At the HSE06+D3 level, MgNiFeSnSe4 (P63mc) shows a net magnetic moment of 2.0 μB per formula unit.
At the MS-PBEl level, CrAu4 (C2/m) shows a magnetic moment per formula unit of 0.00 μB.
According to r²SCAN, Ir3Pd3Pt4H2 (R-3m) has a net magnetic moment of 0.00 μB/formula unit.
At the optB88-vdW level, MnFe2Co (Imm2) (remark: another spin order may be lower) shows a total magnetic moment of 8.00 μB/formula unit.
At the r²SCAN level, Ba3Sn3N4 (C2) shows a magnetic moment per formula unit of 0.00 μB.
At the r²SCAN+U level, LiFe(SO4)F2 (P-1) shows a magnetic moment of 0.00 μB/formula unit.
At the r²SCAN+rVV10 level, Ag2CdGeTe4 (I-4) shows a magnetic moment of 0.00 μB per formula unit.
According to r²SCAN, Y15TiGe16O56 (Cm) (remark: the magnetic order is undecided) has a magnetic moment of 1.00 μB/formula unit.
At the optB88-vdW level, MnZnSe2 (P-3m1) (remark: another spin order may be lower) shows a magnetic moment of 4.94 μB/formula unit.
At the HSE level, LiCuB2S4 (I-4) shows a magnetic moment of 0.00 μB per formula unit.
According to HSE06+D3, rubidium tetrathiotungstate (P21/m) has a total spin moment per formula unit of 0.00 μB.
At the r²SCAN level, C15 YFe2 (Fd-3m) shows a net magnetic moment of 3.70 μB/formula unit.
According to HSE, Ag2AuRhS4 (Pbam) has a magnetic moment per formula unit of 0.00 μB.
According to LDA, UNI (P4/nmm) has a total spin moment per formula unit of 2.00 μB.
At the PBE+U level, Na2CrF5 (C2/c) shows a total spin moment of 3.00 μB/formula unit.
According to HSE, KLi2P (P6/mmm) has a magnetic moment of 0.00 μB per formula unit.
At the r²SCAN+rVV10 level, AgAlTeS (Cc) shows a net magnetic moment of 0.00 μB per formula unit.
According to GGA-PBEsol, NiFe (R-3m) has a net magnetic moment of 3.14 μB/formula unit.
At the GGA-PBEsol level, Ti3Cu2Zn (P4/mmm) (remark: other calculations of this phase find no net moment) shows a magnetic moment per formula unit of 1.41 μB.
According to r²SCAN, KCa2Y2Os6Si6 (I4/mmm) has a total spin moment of 0.00 μB/formula unit.
At the r²SCAN level, MgLaCrO4 (P4/nmm) shows a net magnetic moment of 0.00 μB per formula unit.
According to GGA-PBE, InCrV2O8 (C2/m) (remark: another spin order may be lower) has a total spin moment of 3.0 μB/formula unit.
According to r²SCAN, SrCuFeF6 (P-31c) (remark: another spin order may be lower) has a total spin moment of 5.00 μB per formula unit.
According to HSE, Co4Rh (I4/m) has a magnetic moment of 8.82 μB per formula unit.